Computed values

Task: estimate the a dielectric-dependent hybrid + spin-orbit coupling result for the BaTi0.5Ge0.5O3/La0.5Bi0.5Ga0.25Sc0.75O3 heterojunction on a (001) BaTi0.5Ge0.5O3 substrate (remark: this method failed a lab check: barrier for electrons).
Answer: band offset CBM(La0.5Bi0.5Ga0.25Sc0.75O3) − CBM(BaTi0.5Ge0.5O3) 0.345 eV

Q: What does r2SCAN+U give for lanthanum nickel oxide (LaNiO2) (C2/m, monoclinic)?
A: The modulus of elasticity in shear is 22 GPa and the modulus of elasticity in tension is 62 GPa.